We ran PET-MAD-S 1.6 (machine-learned potential) on orthorhombic PbCdSe₂ (space group #31) and found that its cell volume is 226.8 Å³ and its number of formula units Z is 2.

We ran B3LYP on MgPbHg2Te4 (space group I-42m) and found that its cell volume (Z = 2) is 642.1 Å³ and its volume per atom is 40.13 Å³.

When tetragonal Gd₂CuS₄ (space group #139) is calculated with DFT-PBEsol, the cell volume is 275.2 Å³, the number of atoms in the cell is 14 and the volume per atom is 19.66 Å³.

When tetragonal ZrNbTa₂Ge₂ (space group #99) is calculated with DFT-PBEsol, the cell volume (Z = 1) is 105.3 Å³ and the volume per atom is 17.55 Å³.

When orthorhombic Hf₄Zr₃Mn (space group #25) is calculated with MACE-MPA-0 (machine-learned potential), the cell volume is 173.3 Å³ and the number of formula units Z is 1.

We ran DFT (LDA) on D022 VAl₃ and found that its cell volume is 112.7 Å³ and its number of atoms in the cell is 8.

When trigonal Th₂N₂Se (space group #164) is calculated with DFT (r2SCAN), the cell volume is 101.8 Å³ and the number of formula units Z is 1.

We ran DFT (r2SCAN) on rhombohedral SrSiF₆ (space group #148) and found that its cell volume (hexagonal axes, Z = 3) is 324.4 Å³.

We ran DFT (r2SCAN) on NaBiF6 (space group R-3) and found that its cell volume (hexagonal axes, Z = 3) is 375.4 Å³ and its volume per atom is 15.64 Å³.

We ran DFT (LDA) on γ-Si₃N₄ (space group #227) and found that its cell volume is 455.0 Å³, its number of atoms in the cell is 56 and its volume per atom is 8.125 Å³.

We ran BLYP on orthorhombic NaV₂O₅ (space group #59) and found that its cell volume is 216.3 Å³, its number of formula units Z is 2 and its volume per atom is 13.52 Å³.

We ran DFT (r2SCAN) on hexagonal BaCaO₂ (space group #186) and found that its cell volume is 160.7 Å³ and its number of formula units Z is 2.